DFT-r2SCAN gives GdNiP [P-6m2] a cell volume V of 51.84 Å³, a number of formula units Z of 1 and a volume per atom of 17.28 Å³.

BLYP gives tetragonal Nb3Mn2Pd [No. 123] a volume of the unit cell (Z = 1) of 95.05 Å³.

DFT (LDA) predicts that stishovite (SiO2) [No. 136] has a conventional cell volume of 46.32 Å³ and a number of formula units Z of 2.

DFT-r2SCAN predicts that tetragonal YPd5Hg2 [No. 139] has a conventional cell volume (16 atoms) of 279.4 Å³ and a volume per atom of 17.46 Å³.

r²SCAN+rVV10 gives rhombohedral Cd2TeSe [No. 160] a volume of the conventional unit cell (hexagonal axes) of 376.9 Å³, a number of formula units Z of 3 and a volume per atom of 31.41 Å³.

DFT-PBEsol predicts that rhombohedral Sc4Ni2ZnGa [No. 166] has a cell volume (hexagonal axes) of 399.9 Å³ and a number of atoms in the cell of 24.

PET-OMat-S (machine-learned potential) predicts that rhombohedral Al5N2P2Sb [No. 160] has a cell volume (hexagonal axes) of 525.0 Å³, a number of formula units Z of 3 and a volume per atom of 17.50 Å³.

DFT (LDA) gives ZrPtPdMg [F-43m] a unit cell volume of 263.5 Å³, a number of atoms in the cell of 16 and a volume per atom of 16.47 Å³.

MS1 predicts that tetragonal ZrTi2W [No. 123] has a unit-cell volume (4 atoms) of 72.19 Å³ and a volume per atom of 18.05 Å³.

DFT-r2SCAN gives hexagonal La6AuIn2 [No. 189] a volume of the unit cell of 291.5 Å³ and a number of formula units Z of 1.

LAK gives rhombohedral ZnHgSeTe [No. 160] a cell volume V (hexagonal axes, 24 atoms) of 738.1 Å³ and a volume per atom of 30.75 Å³.

optB88-vdW predicts that trigonal InAl2BP4 [No. 156] has a volume of the conventional unit cell (8 atoms) of 160.1 Å³ and a volume per atom of 20.01 Å³.